{"compound": "rhombohedral MnHfH6", "space_group": "No. 166", "method": "PBEsol+DMFT", "electronic specific heat coefficient Cel/T [mJ/(mol K²)]": 40.712}
{"compound": "Nb3Mn5Co3Al", "space_group": "P3m1", "method": "r2SCAN meta-GGA", "E above hull [meV per atom]": 151, "cohesive energy per atom [eV per atom]": 4.53, "N(EF) [per eV per atom]": 0.70, "band value of the electronic specific heat coefficient [mJ/(mol K²)]": 19.7, "density ρ [g/cm^3]": 7.91}